DFT results

InB3N4 in P-43m, #215
functional: DFT (PBEsol)
unit-cell volume (Z = 1): 63.88 Å³

Tb5O4I3Cl4 in R-3, #148
functional: r2SCAN+rVV10
unit-cell volume (hexagonal axes): 2521 Å³
number of atoms in the cell: 96

CoSBr in Pmmn
functional: vdW-DF
unit-cell volume (6 atoms): 130.3 Å³
volume per atom: 21.72 Å³

Al2Ga2P2AsSb in Pmm2
functional: DFT (PBEsol)
unit-cell volume: 182.6 Å³
number of atoms in the cell: 8

BaSr2Cu in P4mm, #99
functional: DFT (r2SCAN)
unit-cell volume (Z = 1): 167.7 Å³

ZrPd2Cu in I4/mmm, #139
functional: r2SCAN+rVV10
unit-cell volume: 122.5 Å³
number of atoms in the cell: 8
volume per atom: 15.32 Å³

Pb5C2Ge2Sn in R3m, #160
functional: vdW-DF3-opt1
unit-cell volume (hexagonal axes): 755.5 Å³
number of atoms in the cell: 30
volume per atom: 25.18 Å³

SrCo2N2 in I4/mcm
functional: DFT (PBEsol)
unit-cell volume (20 atoms): 294.4 Å³

Sc3B2AlN6 in Cm, #8
functional: DFT (PBEsol)
unit-cell volume: 277.9 Å³
number of formula units Z: 2

Sr3PN in Cm, #8
functional: optPBE-vdW
unit-cell volume: 838.7 Å³
number of atoms in the cell: 30

SrCaNd2Co4 in Pmm2, #25
functional: DFT (r2SCAN)
unit-cell volume: 192.8 Å³
number of atoms in the cell: 8

Cs5Fe3O6 in I-42d
functional: PBE+U
unit-cell volume: 1349 Å³
number of formula units Z: 4

zirconium monoarsenide in Fm-3m, #225
functional: DFT (PBEsol)
unit-cell volume (8 atoms): 157.7 Å³
volume per atom: 19.71 Å³

TaRhAl in Imma, #74
functional: hybrid DFT (HSE06)
unit-cell volume: 180.5 Å³
number of atoms in the cell: 12

HfTa2O4 in I41/amd, #141
functional: HISS
unit-cell volume: 304.4 Å³
number of formula units Z: 4

Ca2Pd3PtAs4 in P-4m2
functional: DFT (r2SCAN)
unit-cell volume (10 atoms): 191.3 Å³
volume per atom: 19.13 Å³

Mg5PbSSe5 in R3, #146
functional: DFT-LDA
unit-cell volume (hexagonal axes): 956.1 Å³
number of formula units Z: 3

Al3InSb3N in R3m, #160
functional: DFT-LDA
unit-cell volume (hexagonal axes): 570.3 Å³
number of atoms in the cell: 24

KBiHf2O6 in Amm2
functional: DFT (PBEsol)
unit-cell volume (Z = 2): 278.4 Å³

NiRhP in P-62m, #189
functional: DFT (r2SCAN)
unit-cell volume: 106.5 Å³
number of atoms in the cell: 9

CsCl-type LuAu
functional: PET-MAD-S 1.6 (machine-learned potential)
unit-cell volume: 42.63 Å³
number of formula units Z: 1
volume per atom: 21.31 Å³

CsNaF2 in P4/mmm
functional: r2SCAN+D3(BJ)
unit-cell volume: 87.31 Å³
number of formula units Z: 1

Cu2Te in C2/m
functional: DFT-LDA
unit-cell volume (Z = 4): 210.6 Å³
volume per atom: 17.55 Å³

TiPtO4 in I41md, #109
functional: DFT (PBEsol)
unit-cell volume: 255.0 Å³
number of formula units Z: 4

K2PbSeTe in P21/m
functional: DFT (r2SCAN)
unit-cell volume: 413.4 Å³
number of formula units Z: 2

SrHgSn2O6 in Pmn21, #31
functional: DFT (r2SCAN)
unit-cell volume (Z = 2): 258.2 Å³

Bi2RuO5 in P1, #1
functional: r2SCAN+rVV10
unit-cell volume (64 atoms): 882.6 Å³

L12 VRh3
functional: DFT (r2SCAN)
unit-cell volume (4 atoms): 53.76 Å³

Zn2Ni2TiSiO8 in Imm2
functional: rigid-ion Morse (force field)
unit-cell volume (Z = 2): 280.5 Å³

MgHgCd2Se4 in I-42m, #121
functional: HSEsol
unit-cell volume: 440.2 Å³
number of formula units Z: 2

ZrSnSe4 in Cmmm, #65
functional: rev-vdW-DF2
unit-cell volume (12 atoms): 335.0 Å³

Ta3VO10 in P1, #1
functional: DFT (r2SCAN)
unit-cell volume: 162.1 Å³
number of formula units Z: 1
volume per atom: 11.58 Å³